1. Nb3Cu2 in I4/mmm: PBEsol cell volume 153.0 Å³, number of atoms in the cell 10
2. Cu2SnS3 in Immm: SevenNet-l3i5 (machine-learned potential) unit cell volume 204.0 Å³, number of atoms in the cell 12
3. cubic MgCl2 in Pa-3: vdW-DF-cx unit cell volume 242.3 Å³, number of formula units Z 4
4. hexagonal AgI in P63/mmc: r2SCAN+rVV10 unit cell volume (Z = 2) 113.1 Å³
5. rhombohedral Sc4AgCu2Zn in R-3m: PET-MAD-S 1.6 (machine-learned potential) unit cell volume (hexagonal axes, 24 atoms) 436.7 Å³
6. MoPt2 in Fd-3m: PET-OMat-S (machine-learned potential) unit cell volume (Z = 8) 390.4 Å³, volume per atom 16.27 Å³
7. NiTeO4 in P2/c: r2SCAN+U unit-cell volume 130.1 Å³, number of atoms in the cell 12
8. PdCo2AsTe in P21/m: SevenNet-0 (machine-learned potential) conventional cell volume 172.7 Å³, number of atoms in the cell 10
9. B2 PdCu: sX-LDA unit cell volume 26.22 Å³, number of formula units Z 1, volume per atom 13.11 Å³
10. monoclinic GeHf2N4 in Pm: optB88-vdW cell volume V 216.8 Å³, number of atoms in the cell 14
11. rhombohedral TbLu3C2F2 in R3m: r2SCAN volume of the conventional unit cell (hexagonal axes, Z = 3) 404.4 Å³
12. tetragonal YZrTe in P4/nmm: PBE cell volume 150.4 Å³, number of formula units Z 2
13. rhombohedral Zn2SnGeO6 in R3: MACE-MPA-0 (machine-learned potential) volume of the conventional unit cell (hexagonal axes) 324.4 Å³, number of formula units Z 3
14. orthorhombic BiOI in Pnma: r2SCAN unit cell volume 319.6 Å³, number of atoms in the cell 12
15. orthorhombic CaHOF in Pmn21: SevenNet-0 (machine-learned potential) volume of the unit cell (8 atoms) 100.5 Å³, volume per atom 12.57 Å³
16. tetragonal Pb4SnSe5 in I4/mmm: SevenNet-l3i5 (machine-learned potential) volume of the unit cell (20 atoms) 593.5 Å³
17. triclinic ReNCl5 in P-1: r2SCAN+rVV10 unit cell volume 316.5 Å³, number of atoms in the cell 14
18. Au in Fm-3m: SevenNet-0 (machine-learned potential) cell volume (4 atoms) 72.58 Å³, volume per atom 18.14 Å³
19. rhombohedral Mg15CdSn16O48 in R3: r2SCANh conventional cell volume (hexagonal axes) 2710 Å³, number of atoms in the cell 240
20. NbRh in P4/mmm: SCAN+rVV10 unit cell volume (Z = 1) 30.77 Å³
21. monoclinic YSb3Te6 in P21/m: r2SCAN+rVV10 volume of the unit cell 666.0 Å³, number of atoms in the cell 20
22. tetragonal Co2Al in I4/mcm: MACE-MPA-0 (machine-learned potential) unit cell volume 145.8 Å³, number of formula units Z 4
23. cubic GdNi4RhH7 in F-43m: r2SCAN unit cell volume (52 atoms) 409.2 Å³, volume per atom 7.870 Å³
24. W2SeO9 in P4/mmm: PBE volume of the conventional unit cell 164.3 Å³, number of atoms in the cell 12
25. tetragonal LaLu2Co2B2O3 in I4/mmm: SOGGA conventional cell volume (20 atoms) 240.3 Å³
26. Ca3NiSn3 in C2/m: LDA unit cell volume (28 atoms) 682.9 Å³
27. Sn2GeSi9 in P3m1: r2SCAN-L unit cell volume 269.1 Å³, number of atoms in the cell 12, volume per atom 22.42 Å³
28. In3NP2 in Imm2: PET-OMat-S (machine-learned potential) cell volume V (12 atoms) 269.9 Å³
29. antifluorite Mg2Ge in Fm-3m: PET-OMAD-S (machine-learned potential) unit cell volume 257.1 Å³, number of formula units Z 4
30. PbO in Fm-3m: MACE-MPA-0 (machine-learned potential) volume of the conventional unit cell (Z = 4) 146.6 Å³
31. rhombohedral Ti2Mo2C3 in R-3m: r2SCAN conventional cell volume (hexagonal axes, 21 atoms) 232.7 Å³, volume per atom 11.08 Å³
32. cubic Sc3TiN4 in Pm-3m: PBE volume of the unit cell 87.71 Å³, number of formula units Z 1